DFT results

r²SCAN + SOC run on Pt2CoFe in P4/mmm, tetragonal finished: magnetic anisotropy field H_K = 19 T, magnetic hardness parameter κ = 2.70, theoretical limit of the magnetic energy product (BH)_max = 325 kJ/m³, spin magnetization = 1.28 T
r²SCAN + SOC run on TiCr2Se4 in C2/m, monoclinic finished: magnetic anisotropy field H_K = 0.47 T, magnetic hardness parameter κ = 0.60, theoretical limit of the magnetic energy product (BH)_max = 85 kJ/m³, spin magnetization = 0.66 T